With LC-ωPBE, we obtain for rhombohedral IrAuSe2 [R-3m, No. 166] a cell volume V (hexagonal axes) of 254.3 Å³ and a number of atoms in the cell of 12.